Computed values

| formula | space group | theory | lowest Γ-point phonon frequency excluding acoustic modes (imaginary reported as negative) [cm⁻¹] | phonon-limited basal-plane resistivity at room temperature [uOhm cm] | phonon contribution to the c-axis resistivity at room temperature [uOhm cm] | e-ph coupling constant | electronic mean free path ℓ at room temperature [nm] |
|---|---|---|---|---|---|---|---|
| Mg2HfZrRh4 | No. 123 | PBEsol | 108.7 | 11.50 | 11.10 | 0.120 | 22.67 |